Simulation summary

* tetragonal Pt₉Cr₂Sb (P4/mmm): DFT (r2SCAN) Fermi-level density of states g(EF) in the presence of SOC 0.88 per eV per atom
* tetragonal Pt₁₂Mn₃Sc (P4/mmm): DFT (r2SCAN) Fermi-level density of states g(EF) in the presence of SOC 0.76 per eV per atom, SOC-corrected cohesive energy 5.35 eV per atom